Computed values

Fe₂CuNaS₄ (space group P2₁, no. 4) by DFT-r2SCAN → total spin moment per formula unit 0.00 μB
Ti₂PbSrO₆ (space group Amm2, no. 38) by r²SCAN+U → total magnetic moment 0.00 μB/formula unit
Li2BeSiS4 (space group P-42c) by DFT-HSE06 → total magnetic moment 0.00 μB per formula unit
α-MnS (space group Fm-3m) by B3LYP (remark: in its own antiferromagnetic order) → magnetic moment 0.00 μB per formula unit